{"compound": "calcium difluoride (CaF2)", "space_group": "Fm-3m", "system": "Ca-site La next to an interstitial H atom", "method": "HSE06 hybrid DFT", "remark": "the host may rearrange around La_Ca–H_i(-2); another spin is within 0.1 eV", "total magnetization for charge state q = -2 [μB]": 0}
{"compound": "Ag3AsS4", "space_group": "Pmn21", "system": "interstitial O", "method": "the study of a defect in DD-RSH-CAM (in r2SCAN's lattice)", "donor level below the CBM (DD-RSH-CAM) [eV]": 2.02, "DD-RSH-CAM acceptor ionisation energy of the defect, measured from the valence band edge [eV]": 2.19, "distance of the deepest charge transition level from the closer band edge, calculated with DD-RSH-CAM [eV]": 0.21}
{"compound": "Tb3Cu4Ge4", "space_group": "Immm", "method": "r2SCAN meta-GGA", "wavelength of the reflectance dip [nm]": 540, "R at the reflectance dip [%]": 43}
{"compound": "low quartz (silicon(IV) oxide)", "system": "O-site N next to an interstitial Na atom", "method": "HSE06 hybrid DFT", "E_bind for N_O[0] + Na_i[+] → (N_O–Na_i)[+] (energy released on pairing) [eV]": 0.19, "E_bind for N_O[-] + Na_i[+] → (N_O–Na_i)[0] (energy released on pairing) [eV]": 1.38}
{"compound": "CsTl(SeH)2", "space_group": "I4/m", "method": "r2SCAN+rVV10", "electron effective mass [m_0]": 0.30}
{"compound": "HgMg3S4", "space_group": "P-4m2", "method": "PET-OMAD-S (machine-learned potential)", "polycrystalline shear modulus in the Voigt-Reuss-Hill approximation [GPa]": 16.66, "VRH-averaged elastic modulus E [GPa]": 45.51, "elastic tensor component C11 [GPa]": 84.61, "elastic tensor component C12 [GPa]": 36.57, "elastic tensor component C13 [GPa]": 50.35, "elastic tensor component C33 [GPa]": 65.38}
{"compound": "SrCo2O4", "space_group": "Pmmn", "method": "r2SCAN+U", "magnetic moment per atom [μB per atom]": 0.00}
{"compound": "Ba2PdCu", "space_group": "Amm2", "method": "HSE06 hybrid DFT", "density of states within about 0.2 eV of the Fermi energy [states/eV per atom]": 0.560, "⟨vF⟩ [10⁵ m/s]": 4.883}
{"compound": "BiVSbO6", "space_group": "C2/c", "method": "r2SCAN+U", "number of electrons in occupied 5s states per Sb atom": 0.7, "antimony 5s band centre (filled states only, valence band top at zero) [eV]": -9.02, "number of electrons in occupied 5p states per Sb atom": 1.0, "antimony 5p band centre (filled states only, valence band top at zero) [eV]": -5.99, "number of electrons in occupied 2p states per O atom": 5.0, "oxygen 2p band centre (filled states only, valence band top at zero) [eV]": -3.92}
{"compound": "Nd2ZnMnO6", "space_group": "C2/m", "method": "HSE06 hybrid DFT", "remark": "4f moments left out", "size of the largest magnetic moment inside any manganese atomic sphere [μB]": 2.62}
{"compound": "BaMnPuO6", "space_group": "P-31c", "method": "r2SCAN+U", "mean atoms-in-molecules (AIM) charge on Ba [e]": 1.70, "mean atoms-in-molecules (AIM) charge on Mn [e]": 1.99, "mean atoms-in-molecules (AIM) charge on Pu [e]": 2.66, "mean atoms-in-molecules (AIM) charge on O [e]": -1.06}
{"compound": "RuBrCl5", "space_group": "C2/c", "method": "r2SCAN+rVV10", "CB effective mass mn* within the layers [m_0]": 14, "density-of-states mass of conduction electrons [m_0]": 8.0, "effective DOS Nc (T = 300 K) [cm^-3]": 5.6e+20, "energy offset of the next same-spin conduction band [eV]": 0.00, "mh* [m_0]": 2.9, "mh* (∥ layers) [m_0]": 2.0}
{"compound": "SrMgO2", "space_group": "Pnma", "system": "p-type carriers", "method": "r2SCAN+SOC", "maximum PF/τ at 300 K [×10¹⁰ W/(m K² s)]": 21, "maximum PF/τ at 600 K [×10¹⁰ W/(m K² s)]": 35, "maximum PF/τ at 900 K [×10¹⁰ W/(m K² s)]": 40}
{"compound": "CdAl4As4S", "space_group": "R3m", "method": "r2SCAN meta-GGA", "average on-site force constant of Cd [N/m]": 94, "average on-site force constant of Al [N/m]": 162, "average on-site force constant of As [N/m]": 174, "average on-site force constant of S [N/m]": 139}
{"compound": "Mg2IrH7", "space_group": "R-3m", "method": "r2SCAN meta-GGA", "distance between the nearest iridium and hydrogen atoms [Å]": 1.65, "distance between the nearest magnesium and hydrogen atoms [Å]": 1.78}
{"compound": "CaTi4O9", "space_group": "P4/n", "method": "r2SCAN meta-GGA", "number of electrons in occupied 3d states per Ti atom": 2.0, "titanium 3d band centre (filled states only, valence band top at zero) [eV]": -2.56, "number of electrons in occupied 2p states per O atom": 4.9, "oxygen 2p band centre (filled states only, valence band top at zero) [eV]": -2.02}